Within r2SCAN+U, with independent particles, Ruddlesden-Popper Sr<sub>4</sub>Fe<sub>3</sub>O<sub>10</sub> is found to have an imaginary part of the film's refractive index at 248 nm of 0.37 and a 248 nm refractive index (RI) of the film of 1.43.
Sr5Bi3O12 (space group P-1) was studied in r2SCAN, with independent particles, where its imaginary part of the film's refractive index at 248 nm equals 0.34 and its 248 nm refractive index (RI) of the film equals 1.98.
Within r2SCAN with the gap of HSE06, with independent particles, Li<sub>6</sub>Mg<sub>2</sub>ZnSi<sub>3</sub>Te<sub>12</sub> (space group I-4) is found to have an imaginary part of the film's refractive index at 248 nm of 1.59 and a 248 nm refractive index (RI) of the film of 2.84.